Computed values

sodium tellurate(VI) [No. 121]
functional: PBEsol
unit cell volume: 270.5 Å³
number of atoms in the cell: 14

Na2Zn2S3 [No. 14]
functional: PBEsol
unit cell volume: 294.5 Å³
number of atoms in the cell: 14
volume per atom: 21.04 Å³

vanadium-gallium [No. 65]
functional: PW91
unit cell volume: 111.7 Å³
number of formula units Z: 2
volume per atom: 13.96 Å³

NiPtBi3 [No. 11]
functional: r2SCAN
volume of the unit cell (Z = 2): 235.1 Å³

Al2AsSb [P-4m2]
functional: PBEsol
remark: doubtful
conventional cell volume: 103.7 Å³
number of formula units Z: 1

anhydrous magnesium sulfate [No. 62]
functional: r2SCAN+rVV10
cell volume V (24 atoms): 268.6 Å³

Ti4TaCo3 [No. 123]
functional: r2SCAN
volume of the unit cell (Z = 1): 112.1 Å³

Ni(HCO2)2·2H2O [No. 14]
functional: r2SCAN+U
volume of the conventional unit cell: 549.0 Å³
number of formula units Z: 4

L12 TiPt3 [Pm-3m]
functional: PBE
unit cell volume: 61.52 Å³
number of atoms in the cell: 4
volume per atom: 15.38 Å³

Pd4Ag2ZnGa [P4/mmm]
functional: optB86b-vdW
unit cell volume (Z = 1): 120.6 Å³
volume per atom: 15.08 Å³

Ta2Mo3Ni7P11S2 [P3m1]
functional: r2SCAN
cell volume V: 351.0 Å³
number of atoms in the cell: 25

PbHg2SSe2 [P-3m1]
functional: PET-OMAD-S (machine-learned potential)
conventional cell volume (Z = 1): 141.2 Å³